Within DFT-r2SCAN, interstitial Cl in amorphous Si2N2O (mean over sites) (remark: the same calculation in HSE06 failed its lab check in oxides; a learned potential made the glass) is found to have a transition level above valence band (+1/0) of 0.31 eV, a transition level above valence band (0/-1) of 0.43 eV and a transition level above valence band (+1/-1) of 0.37 eV.
Within r2SCAN with HSE06 band edges, a CoTa electrode on SiO2 (remark: a learned potential made the glass; doubtful) is found to have a hole barrier of 5.135 eV.
Ba2GdNpO6 (Fm-3m, no. 225) was studied in DFT-r2SCAN, where its energy above hull equals 0.0 meV/atom, its cohesive energy equals 6.34 eV/atom and its density equals 7.51 g/cm³.
wurtzite zinc telluride was studied in DFT-r2SCAN, where its mean static permittivity equals 9.9, its mean polar phonon equals 26 meV and its mean phonon equals 16 meV. Measurements on ZnTe (sphalerite, F-43m) find a static permittivity of 9.67.
Na3Sr3Sb2Bi(10-10) surface (P-62m, no. 189) (7.1 Å slab) was studied in DFT-HSE06, where its surface energy equals 0.64 J/m2.
Within DFT-r2SCAN, the 193Ir Mössbauer spectrum of TaCoIr (P63/mmc, no. 194) is found to have an isomer shift against Ir metal (Ir) of 0.95 mm/s.
Pd2InBi (Pbcm, no. 57) was studied in DFT-HSE06, where its calculated band gap with spin-orbit coupling equals 0.00 eV.
Zr2IrAl8 (P4/mmm, no. 123) was studied in DFT-r2SCAN, where its plasma frequency equals 4.92 eV, its rms Fermi velocity equals 6.90 ×10⁵ m/s, its resistivity times mean free path equals 15.2 ×10⁻¹⁶ Ω m², its lowest plasma frequency equals 3.50 eV, its highest plasma frequency equals 5.49 eV and its resistivity times mean free path along best axis equals 12.4 ×10⁻¹⁶ Ω m².
Within r2SCAN+rVV10, Na2CdUTe4 (P2/m, no. 10) is found to have an energy of formation of -0.92 eV/atom.
Within r2SCAN + spin-orbit coupling, Ag2GeTe2Se (Cmc21, no. 36) (remark: The undoped crystal's own electrons and holes change the coefficient by 10 μV/K or more up to 10¹⁸ per cm³ at 300 K, up to 10¹⁹ at 600 K and up to 10²⁰ at 900 K, and the second set's often at heavier doping and lower temperature too. Those values, of which some even have their sign reversed, hang on the gap, and on giving electrons and holes the same relaxation time. r2SCAN usually makes a gap too narrow. HSE06 gives these bands a gap of 0.53 eV) is found to have a undoped Seebeck coefficient (c, 300 K) of -248 μV/K, a undoped Seebeck coefficient (c, 600 K) of -137 μV/K and a undoped Seebeck coefficient (c, 900 K) of -83 μV/K.
Within DFT-r2SCAN, HgMnIO6 (C2, no. 5) is found to have a mean Bader charge (Hg) of 1.26 e, a mean Bader charge (Mn) of 1.84 e, a mean Bader charge (I) of 3.56 e and a mean Bader charge (O) of -1.11 e.
Fr3O4At (Imm2, no. 44) was studied in r2SCAN+rVV10, where its energy above hull equals 17 meV/atom, its density equals 7.35 g/cm³ and its formation energy with spin-orbit coupling equals -1.098 eV/atom.
Cl on O's site in Sr3O(CO4) (I4/mcm) (site 16l at 0.12 0.62 0.33, in the growth that favours it most) was studied in r2SCAN with HSE06 band edges, where its formation energy with Fermi level at valence band top (charge 0) equals 3.54 eV and its formation energy with Fermi level at valence band top (charge -1) equals 8.09 eV.
Ga4CO4 (Cmc21, no. 36) (evaluated at temperature T = 600 K) was studied in DFT-r2SCAN, where its lattice thermal conductivity equals 8.5 W/(m K), its isotopically pure lattice thermal conductivity equals 8.5 W/(m K), its lattice thermal conductivity in 100 nm grains equals 4.8 W/(m K), its lattice thermal diffusivity equals 3.1 mm²/s, its isochoric heat capacity equals 2.78 MJ/(m³ K) and its heat capacity weighted anharmonic linewidth percent of frequency equals 1.9.
Within DFT-r2SCAN, FrCr5S8 (C2/m, no. 12) is found to have a mean electron mass of 1.40 m_e.
Ag2NbAsO6 (P-1, no. 2) was studied in DFT-r2SCAN, where its lowest optical phonon at the zone centre (negative if imaginary) equals 33.33 cm⁻¹, its mean electronic relative permittivity equals 4.129 and its long-wavelength refractive index (mean over directions) equals 2.032.